DFT results

DFT-PBEsol run on NaLaTe2 (R-3m) finished: volume of the conventional unit cell (hexagonal axes, Z = 3) = 401.8 Å³
DFT (r2SCAN) run on monoclinic Ac2MnMoO6 (P21/c, No. 14) finished: volume of the conventional unit cell (20 atoms) = 273.8 Å³, volume per atom = 13.69 Å³